Simulation summary

Formula & Symmetry & Functional & Remark & ω$_{max}$(Γ) [cm-1] \\
\hline
RbPd$_{2}$F$_{5}$ & Imma & r2SCAN meta-GGA & without LO-TO splitting & 526 \\
LiMg$_{2}$ReN$_{4}$ & Pmn2$_{1}$ & r2SCAN meta-GGA & without LO-TO splitting & 973 \\
Ba$_{2}$MnO$_{3}$ & C2/c & r2SCAN+U & without LO-TO splitting & 591 \\
TiPdIrAu & I$\bar{4}$m2 & SevenNet-0 (machine-learned potential) & without LO-TO splitting & 150 \\
Fe$_{3}$AlSi$_{2}$ & P4/mmm & r2SCAN meta-GGA & without LO-TO splitting & 447 \\
ZnInAlO$_{4}$ & Imma & GGA-PBEsol & without LO-TO splitting & 646 \\
Ta2MoIr & Fm-3m & PET-MAD-S 1.6 (machine-learned potential) & without LO-TO splitting & 206 \\
Cs$_{2}$RbAlCl$_{6}$ & Fm$\bar{3}$m & GGA-PBEsol & without LO-TO splitting & 348 \\